Computed values

Q: What does PBEsol give for In2PSb [#115]?
A: The volume of the conventional unit cell is 119.2 Å³ and the number of formula units Z is 1.

Task: estimate the r²SCAN result for CaO6Pb2Te [#14].
Answer: unit cell volume (Z = 2) 287.4 Å³

Q: What does r²SCAN give for BrSiY [#129]?
A: The unit cell volume (6 atoms) is 144.7 Å³ and the volume per atom is 24.12 Å³.

Q: What does PBE give for B2Co2Er [#70]?
A: The unit-cell volume is 475.6 Å³ and the number of formula units Z is 8.

Q: What does r²SCAN give for Zr2Rh2In [P4/mbm]?
A: The cell volume (10 atoms) is 186.7 Å³.

Task: estimate the PBE+D3 result for delafossite CuLaO2.
Answer: unit cell volume (hexagonal axes, Z = 3) 215.9 Å³

Q: What does r²SCAN give for CdCsP [#194]?
A: The conventional cell volume is 196.7 Å³ and the number of formula units Z is 2.

Q: What does SevenNet-l3i5 (machine-learned potential) give for PPd2SiY [#107]?
A: The cell volume V (Z = 2) is 170.0 Å³.

Q: What does PBEsol give for Rh4ScTe4Y3 [#215]?
A: The cell volume (Z = 1) is 262.2 Å³.

Task: estimate the r2SCAN+D3(BJ) result for SrAgPO4 [I-4].
Answer: unit-cell volume 242.0 Å³ and number of formula units Z 2

Task: estimate the SevenNet-l3i5 (machine-learned potential) result for MoPd3 [#166].
Answer: volume of the conventional unit cell (hexagonal axes, 12 atoms) 185.2 Å³ and volume per atom 15.44 Å³

Task: estimate the PET-OMat-S (machine-learned potential) result for CdZn3S2Se2 [Cm].
Answer: unit-cell volume 373.0 Å³ and number of atoms in the cell 16

Task: estimate the PBE0 result for Mg2MnO6W [#146].
Answer: cell volume (hexagonal axes) 326.1 Å³, number of formula units Z 3 and volume per atom 10.87 Å³

Q: What does r²SCAN give for Ba3Mn2S7 [#139]?
A: The unit cell volume (Z = 2) is 568.3 Å³.

Task: estimate the SCAN result for W [#229].
Answer: cell volume V 31.24 Å³ and number of atoms in the cell 2

Q: What does LDA give for beta-GaSe [#194]?
A: The conventional cell volume (Z = 4) is 190.5 Å³.